First-principles data

| compound | symmetry | method | EFG V$_{zz}$ (Y) [×10²¹ V/m²] | electric field gradient asymmetry η at the yttrium nucleus | EFG V$_{zz}$ (Ga) [×10²¹ V/m²] | electric field gradient asymmetry η at the gallium nucleus | Ga quadrupolar coupling constant C$_{Q}$ (absolute value) [MHz] | highest NQR transition frequency for Ga [MHz] |
|---|---|---|---|---|---|---|---|---|
| Ga$_{4}$Pt$_{5}$Y$_{2}$ | Fmmm, orthorhombic | r²SCAN | -2.51 | 0.73 | -9.62 | 0.60 | 39.8 | 21.0 |